DFT results

compound, symmetry, case, theory, remark, result
ScRuP (scandium ruthenium phosphide), "P-62m, hexagonal", hole transport, HSE06 + spin-orbit coupling, -, Seebeck coefficient at 900 K (doping 1e+18 per cm³) -4 μV/K; Seebeck coefficient at 900 K (doping 1e+19 per cm³) -4 μV/K; Seebeck coefficient at 900 K (doping 1e+20 per cm³) -4 μV/K; Seebeck coefficient at 900 K (doping 1e+21 per cm³) -5 μV/K
C15H11N3O3, "P-1, triclinic", -, r2SCAN+rVV10, -, nearest neighbours (C–H) 1.08 Å; nearest neighbours (C–O) 1.22 Å; nearest neighbours (O–N) 1.23 Å; nearest neighbours (N–N) 1.33 Å; nearest neighbours (C–N) 1.35 Å; nearest neighbours (C–C) 1.37 Å
Sr6Si5N2, Pmmn, -, r2SCAN meta-GGA, -, "electrons per atom (filled shells, Si 3p) 3.3; band centre from the Fermi level (filled shells, Si 3p) -2.59 eV; electrons per atom (filled shells, N 2p) 4.6; band centre from the Fermi level (filled shells, N 2p) -3.35 eV"
TiSn7O16 (titanium tin oxide), "Immm, orthorhombic", "Al replacing Sn, site multiplicity 4, Wyckoff letter i, coordinates 0, 0, 0.25", r2SCAN with HSE06 band edges, -, zero phonon line (electron capture at charge 0) 2.61 eV; relaxation energy (electron capture at charge 0) 1.00 eV; mean phonon energy (electron capture at charge 0) 61 meV; lower bound on the Huang Rhys factor (electron capture at charge 0) 16.5; classical barrier to nonradiative capture (electron capture at charge 0) 0.64 eV; emission peak if radiative (electron capture at charge 0) 1.60 eV
NiFe2TiO6 (nickel iron titanium oxide), "R3, rhombohedral", -, r2SCAN-L, doubtful: it includes the strain energy of another functional's geometry, energy of formation -1.77 eV per atom
K3Co2PaO6, C2/m, -, r2SCAN+U, -, mean spins with what they induce (Co) 3 μB
rock-salt CdS, Fm-3m, interstitial Cd, r2SCAN with HSE06 band edges, further charges may be stable, transition level above valence band (+2/+1) 1.22 eV; transition level below conduction band (+2/+1) 0.02 eV; transition level above valence band (+1/0) 1.23 eV; transition level below conduction band (+1/0) 0.00 eV
hafnium triselenide/GeBi2Te4 heterobilayer, -, -, r2SCAN+rVV10 with HSE06 band edges, this method failed a lab check: barrier for holes, hole barrier from the lower sheet into the upper 0.342 eV